Compound, Space group, Method, Result
Pd9MgZn2, P-3m1, r2SCAN-L, cell volume V 181.0 Å³; number of atoms in the cell 12
Pb2Ge3C, Cm, r2SCAN+SOC, cell volume V 286.6 Å³; number of formula units Z 2
Ba₂AgF₇, "P-1, no. 2", r2SCAN+rVV10, conventional cell volume 158.9 Å³; number of atoms in the cell 10; volume per atom 15.89 Å³
GeSi2, P-3m1, TPSS, volume of the conventional unit cell 127.7 Å³; number of formula units Z 2
SbN₂S₂, "C2/m, no. 12", HSE06+D3(BJ), unit cell volume (Z = 2) 222.0 Å³
ordered Al₀.₅Ga₀.₅P, "P-4m2, no. 115", LDA, unit cell volume 79.47 Å³; number of atoms in the cell 4
MgHfF₆, "Fm-3m, no. 225", PET-MAD-S 1.6+D3(BJ) (machine-learned potential), conventional cell volume (32 atoms) 500.6 Å³
HfMn₂Si₂, "I4/mmm, no. 139", r²SCAN, cell volume V (10 atoms) 142.0 Å³
Rb₂PdAgF₆, "I4/mmm, no. 139", PW91, cell volume (Z = 2) 343.8 Å³
MoSi2-type Ti2Pd, I4/mmm, r²SCAN, conventional cell volume 95.55 Å³; number of formula units Z 2
RhPt₃Al₆, "P3m1, no. 156", PET-OMat-S (machine-learned potential), conventional cell volume (10 atoms) 161.0 Å³
OsSbS, "P2₁/c, no. 14", GGA-PBEsol, volume of the unit cell 220.0 Å³; number of formula units Z 4; volume per atom 18.33 Å³
Rb₂NpO₃, "Cmc2₁, no. 36", r²SCAN, unit cell volume (24 atoms) 519.1 Å³; volume per atom 21.63 Å³
ordered Hf₀.₇₅Ti₀.₂₅C, "Pm-3m, no. 221", r²SCAN, unit-cell volume (8 atoms) 95.76 Å³
IrAu7, Fm-3m, r²SCAN, unit cell volume 545.3 Å³; number of formula units Z 4
Ba₂SrZn₃O₆, "C2, no. 5", GGA-PBEsol, unit cell volume 382.1 Å³; number of formula units Z 2
TiGeSiO₆, "P2, no. 3", PET-OMAD-S (machine-learned potential), unit cell volume 150.1 Å³; number of formula units Z 1; volume per atom 16.68 Å³
VMoN2, Pnnm, r²SCAN, conventional cell volume (Z = 2) 74.48 Å³
Nb₂V₂CN₃, "P3m1, no. 156", SevenNet-l3i5 (machine-learned potential), unit-cell volume 80.80 Å³; number of formula units Z 1
HfTi₃Si₂, "P-3m1, no. 164", r²SCAN, cell volume V 94.59 Å³; number of formula units Z 1
InSb, "Immm, no. 71", r²SCAN, unit cell volume 110.0 Å³; number of formula units Z 2
alpha-Sr₃(PO₄)₂, "R-3m, no. 166", r²SCAN, volume of the conventional unit cell (hexagonal axes) 498.8 Å³; number of formula units Z 3; volume per atom 12.79 Å³
LiFeI4, C2/m, rev-vdW-DF2, unit-cell volume 370.2 Å³; number of atoms in the cell 12
Ga₅InN₆, "P3m1, no. 156", PET-MAD-S 1.6 (machine-learned potential), unit cell volume 144.6 Å³; number of formula units Z 1
Ca2RuCu3Ga4, P-4m2, r²SCAN, cell volume (Z = 1) 173.7 Å³; volume per atom 17.37 Å³
Nb₂TiMo₂, "I4/mmm, no. 139", LAK, conventional cell volume (Z = 2) 175.7 Å³; volume per atom 17.57 Å³
CsBrF₆, "R-3, no. 148", GGA-PBEsol, "volume of the unit cell (hexagonal axes, Z = 3) 440.6 Å³"
CaYZn₂Ge₂, "P-3m1, no. 164", GGA-PBEsol, conventional cell volume (6 atoms) 122.5 Å³
Hg₂Al₃GaSe₄Te₄, "C2, no. 5", r²SCAN, volume of the unit cell 828.5 Å³; number of formula units Z 2
Sr₂MnBiO₆, "C2/m, no. 12", GGA-PBEsol, cell volume V 261.0 Å³; number of formula units Z 2; volume per atom 13.05 Å³
Ni₂V₂O₇, "C2/m, no. 12", r2SCAN+U, volume of the unit cell (Z = 2) 259.6 Å³
ordered PbZr₀.₅Ti₀.₅O₃, "I4mm, no. 107", GGA-PBEsol, cell volume 265.7 Å³; number of atoms in the cell 20; volume per atom 13.28 Å³